Calculated properties

C14H10MnN6Ni (C2/m, No. 12) / r2SCAN+rVV10 / magnetization M 0.00 μB/atom
Mo5Al2 (R-3m, No. 166) / PET-OMat-S (machine-learned potential) / bulk modulus K 186 GPa
amorphous silicon zinc zirconium oxide (Si0.64Zn0.23Zr0.13O1.77) / r2SCAN+rVV10 (remark: a learned potential made the glass) / cv (harmonic, 500 K) 0.772 J g⁻¹ K⁻¹ / cv (harmonic, 600 K) 0.815 J g⁻¹ K⁻¹
CoTi2As (P2_1/m, No. 11) / r2SCAN / C44 103 GPa / C55 71.8 GPa / C66 106 GPa / C15 -18.6 GPa / C35 -19.7 GPa
AuPt2Mo (P4/mmm, No. 123) / r2SCAN / N(EF) 0.64 per eV per atom
PuNpRb2O6 (Fm-3m, No. 225) / r2SCAN / formation energy -2.91 eV atom⁻¹
SrLa2Pt2 (P4/mbm) / r2SCAN / magnitude of CQ(La) 44.2 MHz / highest La NQR frequency 9.37 MHz
Ba2Sr3Ge3Si4 (P-62m) / r2SCAN / λ at the reflectance dip 630 nm / dip reflectance 34 %
Ag3BiSe3 (R-3) / r2SCAN+rVV10 / C11 51.5 GPa / C12 27.7 GPa / C13 28.1 GPa / C33 73.9 GPa / C44 27.4 GPa / C14 1.3 GPa
P4/nmm BaHI(001) covered by Fm-3m Au(100) / r2SCAN+rVV10 with HSE06 band edges (remark: this method failed a lab check: a barrier's change between two metals on one substrate) / n-type Schottky barrier 1.75 eV / p-type Schottky barrier 1.74 eV
BeSiAs2 (P-4m2, No. 115) / a fit to the RPA's screening (on r2SCAN's bands) / range-separation parameter of the model dielectric function 1.25 Å⁻¹
Sn3Te2S (Immm, No. 71) / r2SCAN+rVV10 / interband ε2 at 0.5 eV 14 / interband ε2 at 0.75 eV 22 / interband ε2 at 1 eV 37 / interband ε2 at 1.25 eV 45 / interband ε2 at 1.5 eV 50 / interband ε2 at 2 eV 50